Calculated properties

| crystal | space group | experimental value | method | result |
|---|---|---|---|---|
| double perovskite Ba2LuNbO6 | - | - | PBE | heat of formation -3.10 eV per atom |
| CuBr | P63mc | CuBr (F-43m): bulk modulus 38.7 GPa | PET-OMAD-S (machine-learned potential) | incompressibility 54 GPa |
| Zr2CN | P4/mmm | - | PBEsol | single-crystal elastic constant C13 108.9 GPa; single-crystal elastic constant C33 541.3 GPa; single-crystal elastic constant C44 163.6 GPa; VRH Poisson's ratio 0.209; polycrystalline P-wave velocity 8.402 km s⁻¹; transverse acoustic velocity v_T in polycrystalline form 5.094 km s⁻¹ |
| PaTc2Si2 | I4/mmm | - | r²SCAN | heat of formation -0.61 eV per atom |